Simulation summary

## VO [C2/m]
r2SCAN+U results
calculated energy band gap: 2.41 eV

## Tl2AgAlF6 [Fm-3m]
r²SCAN results
density: 7.15 g/cm3
decomposition energy (negative if stable): -19 meV atom⁻¹
crystal binding energy relative to isolated atoms: 4.19 eV/atom